Task: estimate the r2SCAN with HSE06 band edges result for B on N's site in w-BN [P63mc].
Answer: transition level above valence band (+2/+1) 0.37 eV, transition level below conduction band (+2/+1) 6.17 eV, transition level above valence band (+1/0) 1.45 eV, transition level below conduction band (+1/0) 5.08 eV, transition level above valence band (-1/-2) 3.93 eV and transition level below conduction band (-1/-2) 2.60 eV

Task: estimate the DD-RSH-CAM result for lanthanum incorporated on the barium sublattice in SrBa2O3 [Immm] (remark: further charges may be stable).
Answer: transition level above valence band (+1/0) 4.89 eV and transition level below conduction band (+1/0) 0.00 eV

Task: estimate the HSE06 result for Sn on Bi's site in BiScO3 [C2/c].
Answer: transition level above valence band (+1/-1) 2.39 eV and transition level below conduction band (+1/-1) 1.50 eV

Q: What does r2SCAN with HSE06 band edges give for fluorine incorporated on the oxygen sublattice in bridgmanite (magnesium metasilicate) (site 4c at 0.47 0.25 0.6) (remark: further charges may be stable)?
A: The transition level above valence band (+1/-1) is 7.07 eV and the transition level below conduction band (+1/-1) is 0.87 eV.

Q: What does HSE06 give for Br on S's site in Zn2P2S6 [C2/m] (site 8j at 0.25 0.33 0.25)?
A: The transition level above valence band (+1/-1) is 1.80 eV and the transition level below conduction band (+1/-1) is 1.38 eV.

Q: What does HSE06 give for Hf on Ge's site next to Y on Ge's site in α-quartz GeO2 [P3121] (remark: the host may rearrange around Hf_Ge–Y_Ge(+1); a lower state of Hf_Ge–Y_Ge(+1) may be missing; the host may rearrange around Hf_Ge–Y_Ge(+2))?
A: The transition level above valence band (+2/+1) is 0.59 eV and the transition level below conduction band (+2/+1) is 4.88 eV.

Task: estimate the HSE06 result for beryllium incorporated on the aluminum sublattice in Al2MgSiN4 [I-42m].
Answer: transition level above valence band (0/-1) 0.90 eV and transition level below conduction band (0/-1) 3.59 eV

Q: What does PBE0 give for a defect pair of tin incorporated on the hafnium sublattice and tantalum incorporated on the hafnium sublattice in monoclinic hafnium(IV) oxide [P21/c] (remark: some electrons of Sn_Hf–Ta_Hf(-2) may be the host's own)?
A: The transition level above valence band (-1/-2) is 5.38 eV.

Task: estimate the r2SCAN with HSE06 band edges result for a vacancy on the beryllium sublattice in beryllium telluride (BeTe) [F-43m] (remark: further charges may be stable).
Answer: transition level above valence band (-1/-2) 1.25 eV and transition level below conduction band (-1/-2) 1.45 eV

Task: estimate the r2SCAN with HSE06 band edges result for a vacancy on the nitrogen sublattice in Li8N2Se [I41md].
Answer: transition level above valence band (+3/+2) 0.59 eV, transition level below conduction band (+3/+2) 2.41 eV, transition level above valence band (+2/+1) 1.25 eV, transition level below conduction band (+2/+1) 1.76 eV, transition level above valence band (+1/0) 2.94 eV and transition level below conduction band (+1/0) 0.06 eV

Q: What does HSE06 give for Se on B's site in YBO2Se [Cmc21]?
A: The transition level above valence band (-1/-3) is 2.41 eV and the transition level below conduction band (-1/-3) is 0.87 eV.

Q: What does HSE06 give for B on Si's site next to La on Hf's site in HfSiO4 [I41/amd] (remark: the host may rearrange around B_Si–La_Hf(+1))?
A: The transition level above valence band (+1/0) is 0.22 eV and the transition level below conduction band (+1/0) is 7.02 eV.

Task: estimate the HSE06 result for interstitial H in BiInO3 [Pna21].
Answer: transition level above valence band (+1/-1) 3.13 eV and transition level below conduction band (+1/-1) 1.05 eV

Q: What does r2SCAN with HSE06 band edges give for Bi on Mg's site in Bi2Mg4O9 [P-3c1] (site 4d at 1/3 2/3 0.02) (remark: further charges may be stable)?
A: The transition level above valence band (+3/+2) is 1.60 eV, the transition level above valence band (+2/+1) is 1.81 eV, the transition level below conduction band (+2/+1) is 1.04 eV, the transition level above valence band (+1/0) is 2.81 eV and the transition level below conduction band (+1/0) is 0.04 eV.

Task: estimate the r2SCAN with HSE06 band edges result for a native magnesium interstitial in antifluorite dimagnesium germanide [Fm-3m] (remark: further charges may be stable).
Answer: transition level above valence band (+2/+1) 0.47 eV, transition level below conduction band (+2/+1) 0.04 eV, transition level above valence band (+1/0) 0.50 eV and transition level below conduction band (+1/0) 0.01 eV

Q: What does HSE06 give for a hydrogen interstitial in NASICON-type NaHf2As3O12?
A: The transition level above valence band (+1/-1) is 3.75 eV and the transition level below conduction band (+1/-1) is 2.45 eV.